Simulation summary

Within r²SCAN+rVV10, ordered CaTe0.8S0.2 (space group Immm, no. 71) is found to have a rms displacement along one axis at 0 K (Ca) of 0.055 Å, a rms displacement along one axis at 0 K (Te) of 0.039 Å and a rms displacement along one axis at 0 K (S) of 0.058 Å.
BiGaPd2Zr2 (space group I-42d, no. 122) was studied in r2SCAN meta-GGA, where its rms displacement along one axis at 0 K (Zr) equals 0.036 Å, its rms displacement along one axis at 0 K (Pd) equals 0.035 Å, its rms displacement along one axis at 0 K (Ga) equals 0.042 Å and its rms displacement along one axis at 0 K (Bi) equals 0.030 Å.
Within r²SCAN+U, HoVO3 (space group Pnma) is found to have a rms displacement along one axis at 0 K (Ho) of 0.031 Å, a rms displacement along one axis at 0 K (V) of 0.035 Å and a rms displacement along one axis at 0 K (O) of 0.054 Å.
Within r²SCAN+rVV10, GaTeCl (space group Pnnm) is found to have a rms displacement along one axis at 0 K (Ga) of 0.046 Å, a rms displacement along one axis at 0 K (Te) of 0.040 Å and a rms displacement along one axis at 0 K (Cl) of 0.067 Å.
dirhodium trisulfide (Rh2S3) (space group R-3c, no. 167) was studied in r2SCAN meta-GGA, where its rms displacement along one axis at 0 K (Rh) equals 0.032 Å and its rms displacement along one axis at 0 K (S) equals 0.043 Å.
WHoB4 (space group Pbam, no. 55) was studied in r2SCAN meta-GGA, where its rms displacement along one axis at 0 K (Ho) equals 0.028 Å, its rms displacement along one axis at 0 K (W) equals 0.024 Å and its rms displacement along one axis at 0 K (B) equals 0.052 Å.
GdNaCl4 (space group P-1, no. 2) was studied in r²SCAN+rVV10, where its rms displacement along one axis at 0 K (Na) equals 0.078 Å, its rms displacement along one axis at 0 K (Gd) equals 0.038 Å and its rms displacement along one axis at 0 K (Cl) equals 0.062 Å.
Within r2SCAN meta-GGA, MnCo4Ga5 (space group P4/mmm) is found to have a rms displacement along one axis at 0 K (Mn) of 0.043 Å, a rms displacement along one axis at 0 K (Co) of 0.041 Å and a rms displacement along one axis at 0 K (Ga) of 0.038 Å.
Within r²SCAN+U+rVV10, Co(NO3)2·2H2O (space group P21/c, no. 14) is found to have a rms displacement along one axis at 0 K (Co) of 0.046 Å, a rms displacement along one axis at 0 K (N) of 0.056 Å, a rms displacement along one axis at 0 K (H) of 0.153 Å and a rms displacement along one axis at 0 K (O) of 0.069 Å.
Sr6Te5Se (space group C2/m, no. 12) was studied in r²SCAN+rVV10, where its rms displacement along one axis at 0 K (Sr) equals 0.045 Å, its rms displacement along one axis at 0 K (Te) equals 0.041 Å and its rms displacement along one axis at 0 K (Se) equals 0.046 Å.
Ca4P2Te (space group Fd-3m, no. 227) was studied in r²SCAN+rVV10, where its rms displacement along one axis at 0 K (Ca) equals 0.056 Å, its rms displacement along one axis at 0 K (P) equals 0.056 Å and its rms displacement along one axis at 0 K (Te) equals 0.046 Å.
Within r2SCAN meta-GGA, Ti2O(PO4)2 (space group C2/m) is found to have a rms displacement along one axis at 0 K (Ti) of 0.039 Å, a rms displacement along one axis at 0 K (P) of 0.038 Å and a rms displacement along one axis at 0 K (O) of 0.057 Å.